zinc blende CdS, point defect N_S, optimal growth conditions for forming the defect by r²SCAN with HSE06 band edges → charge-state +3 formation energy (EF at the VB maximum) 2.59 eV, charge-state +2 formation energy (EF at the VB maximum) 2.77 eV, charge-state 0 formation energy (EF at the VB maximum) 3.55 eV, charge-state -1 formation energy (EF at the VB maximum) 4.22 eV
La2PtAu3Zn4 (P-4m2) by DFT-r2SCAN → reflectance at a wavelength of 450 nm 59 %, reflectance at a wavelength of 550 nm 58 %, reflectance at a wavelength of 633 nm 62 %, reflectance at a wavelength of 650 nm 63 %